[r2SCAN+U] SrPb2NpO6 (R3, no. 146): electric field gradient Vzz at Sr = 3.48 ×10²¹ V/m², strontium electric field gradient (EFG) asymmetry parameter = 0.00, modulus of the strontium nuclear quadrupole coupling e²Qq/h = 25.7 MHz, highest Sr NQR frequency = 4.28 MHz
[r2SCAN] Ti5CO2N2 (R-3m, no. 166): electric field gradient Vzz at C = 0.34 ×10²¹ V/m², carbon electric field gradient (EFG) asymmetry parameter = 0.00, electric field gradient Vzz at O = -0.15 ×10²¹ V/m², oxygen electric field gradient (EFG) asymmetry parameter = 0.00, modulus of the oxygen nuclear quadrupole coupling e²Qq/h = 0.092 MHz, highest O NQR frequency = 0.028 MHz
[r2SCAN] Sr3Rh4Zn4 (I-43m, no. 217): electric field gradient Vzz at Sr = -7.92 ×10²¹ V/m², strontium electric field gradient (EFG) asymmetry parameter = 0.00, modulus of the strontium nuclear quadrupole coupling e²Qq/h = 58.4 MHz, highest Sr NQR frequency = 9.73 MHz, electric field gradient Vzz at Rh = -7.30 ×10²¹ V/m², rhodium electric field gradient (EFG) asymmetry parameter = 0.00
[r2SCAN] Sr11(CN2)2N6 (P42/mnm, no. 136): electric field gradient Vzz at C = -3.94 ×10²¹ V/m², carbon electric field gradient (EFG) asymmetry parameter = 0.02
[r2SCAN+U] Na2CrTi3(PO4)6 (P1, no. 1): electric field gradient Vzz at Cr = -7.39 ×10²¹ V/m², chromium electric field gradient (EFG) asymmetry parameter = 0.77, modulus of the chromium nuclear quadrupole coupling e²Qq/h = 26.8 MHz, highest Cr NQR frequency = 14.7 MHz
[r2SCAN+rVV10] Pr7SiBr12 (R-3, no. 148): electric field gradient Vzz at Si = 0.54 ×10²¹ V/m², silicon electric field gradient (EFG) asymmetry parameter = 0.00
[r2SCAN+rVV10] C18H12F4I2N2 (P-1, no. 2): electric field gradient Vzz at N = -7.96 ×10²¹ V/m², nitrogen electric field gradient (EFG) asymmetry parameter = 0.24, modulus of the nitrogen nuclear quadrupole coupling e²Qq/h = 3.93 MHz, highest N NQR frequency = 3.18 MHz, electric field gradient Vzz at I = 134 ×10²¹ V/m², iodine electric field gradient (EFG) asymmetry parameter = 0.07
[r2SCAN] MgSnTeO6 (P-31c): electric field gradient Vzz at Te = 3.91 ×10²¹ V/m², tellurium electric field gradient (EFG) asymmetry parameter = 0.00, electric field gradient Vzz at O = -11.1 ×10²¹ V/m², oxygen electric field gradient (EFG) asymmetry parameter = 0.82, modulus of the oxygen nuclear quadrupole coupling e²Qq/h = 6.87 MHz, highest O NQR frequency = 1.87 MHz
[r2SCAN] Nd2SnS5 (Pbam): electric field gradient Vzz at Sn = 3.11 ×10²¹ V/m², tin electric field gradient (EFG) asymmetry parameter = 0.32
[r2SCAN] YRu2P2 (I4/mmm, no. 139): electric field gradient Vzz at P = 4.01 ×10²¹ V/m², phosphorus electric field gradient (EFG) asymmetry parameter = 0.00
[r2SCAN+rVV10] Cs2PdPo2 (Immm, no. 71): electric field gradient Vzz at Cs = 7.84 ×10²¹ V/m², cesium electric field gradient (EFG) asymmetry parameter = 0.56, modulus of the cesium nuclear quadrupole coupling e²Qq/h = 0.650 MHz, highest Cs NQR frequency = 0.135 MHz, electric field gradient Vzz at Po = -70.6 ×10²¹ V/m², polonium electric field gradient (EFG) asymmetry parameter = 0.09
[r2SCAN] Sr2Ca6Rh (Fm-3m, no. 225): electric field gradient Vzz at Sr = 0.00 ×10²¹ V/m², electric field gradient Vzz at Ca = -1.97 ×10²¹ V/m², calcium electric field gradient (EFG) asymmetry parameter = 0.00, modulus of the calcium nuclear quadrupole coupling e²Qq/h = 1.94 MHz, highest Ca NQR frequency = 0.416 MHz, electric field gradient Vzz at Rh = 0.00 ×10²¹ V/m²
[r2SCAN] Pd4AlGe (Pmc21): electric field gradient Vzz at Al = 1.34 ×10²¹ V/m², aluminum electric field gradient (EFG) asymmetry parameter = 0.56, modulus of the aluminum nuclear quadrupole coupling e²Qq/h = 4.75 MHz, highest Al NQR frequency = 1.35 MHz, electric field gradient Vzz at Ge = 5.92 ×10²¹ V/m², germanium electric field gradient (EFG) asymmetry parameter = 0.09
[r2SCAN] SrAgGaF6 (P-31c, no. 163): electric field gradient Vzz at Ag = 6.00 ×10²¹ V/m², silver electric field gradient (EFG) asymmetry parameter = 0.00, electric field gradient Vzz at Sr = 7.93 ×10²¹ V/m², strontium electric field gradient (EFG) asymmetry parameter = 0.00, modulus of the strontium nuclear quadrupole coupling e²Qq/h = 58.5 MHz, highest Sr NQR frequency = 9.75 MHz
[r2SCAN] HfTi3Al3 (P63/m): electric field gradient Vzz at Hf = 16.4 ×10²¹ V/m², hafnium electric field gradient (EFG) asymmetry parameter = 0.00, modulus of the hafnium nuclear quadrupole coupling e²Qq/h = 1333 MHz, highest Hf NQR frequency = 286 MHz, electric field gradient Vzz at Ti = -2.48 ×10²¹ V/m², titanium electric field gradient (EFG) asymmetry parameter = 0.04
[r2SCAN] MnNi3Ge2 (P63/mmc, no. 194): electric field gradient Vzz at Mn = -1.61 ×10²¹ V/m², manganese electric field gradient (EFG) asymmetry parameter = 0.00, modulus of the manganese nuclear quadrupole coupling e²Qq/h = 12.8 MHz, highest Mn NQR frequency = 3.84 MHz, electric field gradient Vzz at Ge = 10.7 ×10²¹ V/m², germanium electric field gradient (EFG) asymmetry parameter = 0.00
[r2SCAN] NaBaTiNbO6 (F-43m, no. 216): electric field gradient Vzz at Na = 0.00 ×10²¹ V/m², electric field gradient Vzz at Ba = 0.00 ×10²¹ V/m², electric field gradient Vzz at Ti = 0.00 ×10²¹ V/m², electric field gradient Vzz at Nb = 0.00 ×10²¹ V/m², electric field gradient Vzz at O = 1.90 ×10²¹ V/m², oxygen electric field gradient (EFG) asymmetry parameter = 0.37
[r2SCAN] Y2PtCu (Pmn21, no. 31): electric field gradient Vzz at Cu = -4.95 ×10²¹ V/m², copper electric field gradient (EFG) asymmetry parameter = 0.60, modulus of the copper nuclear quadrupole coupling e²Qq/h = 26.3 MHz, highest Cu NQR frequency = 13.9 MHz
[r2SCAN+U] Rb3Y3NpO8 (R-3m): electric field gradient Vzz at Rb = -10.3 ×10²¹ V/m², rubidium electric field gradient (EFG) asymmetry parameter = 0.53, modulus of the rubidium nuclear quadrupole coupling e²Qq/h = 33.2 MHz, highest Rb NQR frequency = 17.4 MHz, electric field gradient Vzz at Y = 9.92 ×10²¹ V/m², yttrium electric field gradient (EFG) asymmetry parameter = 0.05
[r2SCAN] YCu4Ge2 (Cmmm, no. 65): electric field gradient Vzz at Y = 0.79 ×10²¹ V/m², yttrium electric field gradient (EFG) asymmetry parameter = 0.88, electric field gradient Vzz at Ge = 9.17 ×10²¹ V/m², germanium electric field gradient (EFG) asymmetry parameter = 0.01, modulus of the germanium nuclear quadrupole coupling e²Qq/h = 43.5 MHz, highest Ge NQR frequency = 7.25 MHz
[r2SCAN] Sc2CoAs (Amm2, no. 38): electric field gradient Vzz at Co = 4.73 ×10²¹ V/m², cobalt electric field gradient (EFG) asymmetry parameter = 0.42, modulus of the cobalt nuclear quadrupole coupling e²Qq/h = 48.0 MHz, highest Co NQR frequency = 10.1 MHz, electric field gradient Vzz at As = -5.07 ×10²¹ V/m², arsenic electric field gradient (EFG) asymmetry parameter = 0.37
[r2SCAN+rVV10] LiNp2I8 (P-1, no. 2): electric field gradient Vzz at Li = -0.116 ×10²¹ V/m², lithium electric field gradient (EFG) asymmetry parameter = 0.93, modulus of the lithium nuclear quadrupole coupling e²Qq/h = 0.112 MHz, highest Li NQR frequency = 0.064 MHz
[r2SCAN+rVV10] RbTl2CaCl5 (Immm): electric field gradient Vzz at Ca = -0.86 ×10²¹ V/m², calcium electric field gradient (EFG) asymmetry parameter = 0.80, modulus of the calcium nuclear quadrupole coupling e²Qq/h = 0.851 MHz, highest Ca NQR frequency = 0.170 MHz
[r2SCAN] Ca3Pd2Zn4 (C2/m, no. 12): electric field gradient Vzz at Pd = 3.72 ×10²¹ V/m², palladium electric field gradient (EFG) asymmetry parameter = 0.49, modulus of the palladium nuclear quadrupole coupling e²Qq/h = 59.4 MHz, highest Pd NQR frequency = 17.1 MHz